First-principles data

crystal & symmetry & system & theory & remark & result \\
\hline
amorphous Te₀.₃₈Se₀.₂₉Si₀.₂₁Ge₀.₁₂ & - & - & r2SCAN+rVV10 & a learned potential made the glass & harmonic heat capacity (500 K) 0.281 J/(g K); harmonic heat capacity (600 K) 0.284 J/(g K) \\
Sc3CuO & P4/mbm & (101) surface, ending in Sc over ScCuO & r²SCAN & - & outer atoms move out from slab middle (Sc) 0.05 Å \\
aluminum telluride AlTe & C2/m & - & r2SCAN+rVV10 & - & vibrational free energy (50 K) 33 meV/atom; vibrational free energy (100 K) 28 meV/atom; vibrational free energy (200 K) 6 meV/atom; vibrational free energy (298 K) -26 meV/atom; vibrational free energy (600 K) -165 meV/atom; vibrational free energy (1000 K) -409 meV/atom \\
ordered HfS₀.₅Se₁.₅ & Pm & - & r2SCAN+rVV10 & - & formation energy -1.64 eV per atom \\